When C11b tungsten silicide is calculated with PBEsol, the conventional cell volume (Z = 2) is 80.27 Å³.
We ran Hartree-Fock on AlSiO3 (P-31m, #162) and found that its conventional cell volume is 106.3 Å³ and its number of atoms in the cell is 10.
We ran r2SCAN+D4 on Ta2Sb3Se2S2 (P-1, #2) and found that its conventional cell volume is 907.6 Å³ and its number of formula units Z is 4.
We ran r2SCAN on HfSiSe (hafnium silicon selenide) (P4/nmm, #129) and found that its conventional cell volume (Z = 2) is 115.7 Å³.
When RbSrCaCl5 (Fmmm, #69) is calculated with r2SCAN+rVV10, the conventional cell volume (Z = 8) is 1706 Å³.
We ran PET-OMAD-S (machine-learned potential) on MgZn3S2Te2 (R3m, #160) and found that its conventional cell volume (hexagonal axes) is 584.5 Å³, its number of atoms in the cell is 24 and its volume per atom is 24.36 Å³.
We ran PBEsol on NaLiAl2Se4 (I-4) and found that its conventional cell volume is 394.0 Å³ and its number of formula units Z is 2.
We ran HSE06+D3 on MoSeS (molybdenum sulfoselenide) (P-3m1, #164) and found that its conventional cell volume (6 atoms) is 106.3 Å³ and its volume per atom is 17.71 Å³.
When NaBa3N (P63/mmc) is calculated with r2SCAN, the conventional cell volume is 435.1 Å³, the number of formula units Z is 2 and the volume per atom is 43.51 Å³.
We ran PBEsol on Tl3NbO4 (Imm2, #44) and found that its conventional cell volume is 333.6 Å³ and its number of formula units Z is 2.
When CaSnSiS4 (Pnma, #62) is calculated with r2SCAN+rVV10, the conventional cell volume (28 atoms) is 699.4 Å³ and the volume per atom is 24.98 Å³.
We ran r2SCAN+rVV10 on CoRh3Fe2Ga2 (Fmmm, #69) and found that its conventional cell volume (Z = 4) is 414.2 Å³.